Simulation summary

Compound	Symmetry	Method	Mean distance from S to its 6 nearest neighbours [Å]
Na2YScS4	P2/m, monoclinic	r²SCAN	2.782